Computed values

MgZn4Te5 (I-4), temperature: 300 by Boltzmann equation in the hybrid HSE06 → orientation-averaged phonon thermal conductivity at 300 K calculated with the HSE06 hybrid functional 13.95 W m⁻¹ K⁻¹, min. principal κL (300 K, BTE, HSE06) 13.95 W m⁻¹ K⁻¹, ratio of maximum to minimum directional lattice thermal conductivity at 300 K from the Boltzmann transport equation with HSE06 1.00, mode-averaged relative phonon linewidth ⟨Γ/ω⟩ (HSE06 + BTE, 300 K) 1.00 %, coherence (tunnelling) conductivity normalised to total κL at 300 K (HSE06 + BTE) 0.85 %